First-principles data

monoclinic Ac4Se2TeSH4 (C2/m) | HSE06 hybrid DFT | cell volume V: 534.2 Å³ | number of atoms in the cell: 24 | volume per atom: 22.26 Å³
Sr3Ga2As4 (C2/c) | HSE06 hybrid DFT | cell volume V: 975.0 Å³ | number of formula units Z: 4 | volume per atom: 27.08 Å³
rhombohedral Na3Cs3As2 (R-3m) | r2SCAN+rVV10 | unit-cell volume (hexagonal axes): 949.9 Å³ | number of atoms in the cell: 24 | volume per atom: 39.58 Å³
orthorhombic ZnSiO3 (Amm2) | vdW-DF-cx | cell volume V (Z = 2): 129.1 Å³